{"compound": "cubic Ti2FeCu", "space_group": "No. 225", "method": "DFT (r2SCAN)", "V/N [Å^3/atom]": 13.9}
{"compound": "orthorhombic Cu2HgGeS2Te2", "space_group": "No. 42", "method": "DFT (PBEsol)", "minimum optical phonon frequency ω_min at the Γ point (imaginary modes negative) [cm^-1]": 26.30}
{"compound": "melt-quenched amorphous Te89Ge11", "method": "r²SCAN+rVV10", "remark": "a learned potential made the glass; its conductivities tend to be high", "k_min(300 K) in the Cahill-Pohl model [W/(m K)]": 0.22, "high-temperature limit of the Cahill-Pohl minimum thermal conductivity [W/(m K)]": 0.23, "longitudinal wave velocity [km/s]": 2.15, "shear wave velocity [km/s]": 1.14}
{"compound": "cubic AgInCr4Se8", "space_group": "No. 216", "system": "at 600 K", "method": "DFT (r2SCAN)", "median phonon mean free path for heat conduction [nm]": 56, "κ-weighted median phonon speed [km/s]": 2.1, "median relaxation time τ of the heat carriers [ps]": 20}
{"compound": "rhombohedral AgGa4P3Se2", "space_group": "No. 166", "method": "r²SCAN+rVV10", "calculated band gap [eV]": 0.00}
{"compound": "Cs2SnBr5Cl", "space_group": "I4mm", "method": "r²SCAN with spin–orbit coupling", "r2SCAN E_g w/ SOC [eV]": 1.72}
{"compound": "rhombohedral Au3SbS3", "space_group": "No. 161", "method": "HSE06 with spin–orbit coupling", "intrinsic a-axis thermopower at 900 K [uV/K]": -557, "intrinsic Seebeck coefficient along the c axis at 900 K [uV/K]": -687}
{"compound": "trigonal BaCaOsO6", "space_group": "No. 149", "method": "DFT (r2SCAN)", "formation energy relative to the convex hull [meV/atom]": 37, "cohesive energy E_c [eV/atom]": 5.31, "calculated density [g cm⁻³]": 5.19, "ΔE_f with SOC [eV/atom]": -2.052}
{"compound": "hexagonal Nb2Cr3Si", "space_group": "No. 194", "system": "neutral Cr vacancy defect (Vac_Cr), 36-atom cell", "method": "DFT (r2SCAN)", "N(E) within ~0.4 eV of E_F [states/eV per atom]": 0.656}
{"compound": "CaPtInSn", "space_group": "Amm2", "method": "DFT (r2SCAN)", "average Bader volume per Ca atom [Å3]": 14.2, "average Bader volume per Pt atom [Å3]": 27.4, "average Bader volume per In atom [Å3]": 23.3, "average Bader volume per Sn atom [Å3]": 25.7}
{"compound": "tetragonal silver aluminium selenide", "space_group": "No. 115", "method": "r²SCAN+rVV10", "m_e* (DOS) [m0]": 0.16, "electron effective density of states (Nc) at 300 K [per cm³]": 1.7e+18, "E_CB2 − E_CB1 [eV]": 1.35, "effective mass of holes [m0]": 1.0, "density-of-states mass m_d* for holes [m0]": 2.6, "effective density of states in the valence band at 300 K [per cm³]": 1.1e+20}
{"compound": "stannite Cu2HgSiTe4", "space_group": "I-42m", "system": "at 300 K", "method": "r²SCAN+rVV10", "lattice contribution to the thermal conductivity [W/(m K)]": 2.5, "isotopically pure lattice thermal conductivity [W/(m K)]": 2.6, "lattice thermal conductivity of a polycrystal with 100 nm grains [W/(m K)]": 1.4, "lattice thermal diffusivity (D_lat) [mm²/s]": 1.8, "constant-volume heat capacity [MJ/(m³ K)]": 1.43, "heat-capacity-weighted phonon–phonon linewidth in per cent of frequency": 2.2}
{"compound": "monoclinic ordered W0.5Mo0.5Se2", "space_group": "No. 8", "system": "at 2 GPa", "method": "optPBE-vdW", "minimum optical phonon frequency ω_min at the Γ point (imaginary modes negative) [cm^-1]": 98.93}
{"compound": "monoclinic iron(II) ultraphosphate", "space_group": "No. 14", "method": "r²SCAN+U", "m_e* (DOS) [m0]": 0.63, "electron effective density of states (Nc) at 300 K [per cm³]": 1.3e+19, "energy separation to the next conduction band of the same spin [eV]": 0.10, "density-of-states mass m_d* for holes [m0]": 14, "effective density of states in the valence band at 300 K [per cm³]": 1.3e+21, "energy separation to the next valence band of the same spin [eV]": 0.01}
{"compound": "C12H24INaO6", "space_group": "R-3", "method": "r²SCAN+rVV10", "sodium phonon band centre [cm^-1]": 215, "hydrogen phonon band centre [cm^-1]": 1706, "carbon phonon band centre [cm^-1]": 831, "oxygen phonon band centre [cm^-1]": 547, "iodine phonon band centre [cm^-1]": 38}
{"compound": "trigonal FrInBr3", "space_group": "No. 147", "method": "r²SCAN+rVV10", "mean Bader effective charge Q_B of Fr [e]": 0.87, "mean Bader effective charge Q_B of In [e]": 1.07, "mean Bader effective charge Q_B of Br [e]": -0.64}
{"compound": "tetragonal Li2NaTaS4", "space_group": "No. 111", "system": "+4.5% biaxial strain in the (001) plane", "method": "evGW@r²SCAN", "calculated band gap [eV]": 6.71}
{"compound": "trigonal CaScCo2Pb2", "space_group": "No. 164", "method": "hybrid DFT (HSE06)", "stiffness matrix element C33 [GPa]": 88.91, "stiffness matrix element C44 [GPa]": 34.66, "Poisson's ratio from the Hill-averaged bulk and shear moduli": 0.263, "longitudinal wave velocity of the polycrystalline aggregate [km/s]": 3.826, "isotropic aggregate V_S [km/s]": 2.169, "Debye temperature from elastic constants [K]": 261.0}
{"compound": "wolframite-type gallium tantalate", "space_group": "No. 13", "system": "N dopant on an O site (N_O), site 4g at 0.27 0.39 0.42", "method": "hybrid DFT (HSE06)", "zero-phonon energy for electron capture at a centre of charge 0 [eV]": 2.93, "structural relaxation energy after a defect of charge 0 captures an electron [eV]": 1.30, "average phonon energy for electron capture in charge state 0 [meV]": 60, "Huang–Rhys factor (lower bound) for electron capture in the 0 charge state": 21.7, "classical barrier for nonradiative electron capture in the 0 charge state [eV]": 0.51, "peak photon energy emitted if electron capture by the 0 charge state is radiative [eV]": 1.63}
{"compound": "trigonal thulium oxysulfide", "space_group": "No. 164", "method": "DFT (r2SCAN)", "averaged LO-phonon energy E_LO [meV]": 58}
{"compound": "VMo5Si2", "space_group": "P-4m2", "method": "DFT (r2SCAN)", "formation energy [eV/atom]": -0.39}
{"compound": "triclinic Ta7Mo", "space_group": "No. 2", "system": "neutral interstitial C (C_i), 32-atom cell, Ta-rich", "method": "r²SCAN+SOC", "remark": "doubtful: it includes the strain energy of another functional's geometry", "energy of formation [eV]": -1.36}
{"compound": "orthorhombic Ru3GaAl2", "space_group": "No. 65", "method": "DFT (r2SCAN)", "length of lattice vector a [Å]": 4.222, "b lattice parameter [Å]": 12.68, "cell length c [Å]": 2.988, "calculated density [g cm⁻³]": 8.866, "avg. NN distance r_NN [Å]": 2.579, "shortest nearest-neighbor distance [Å]": 2.577}
{"compound": "orthorhombic MgHg2SSe2", "space_group": "No. 36", "method": "DFT (r2SCAN)", "calculated band gap [eV]": 0.78}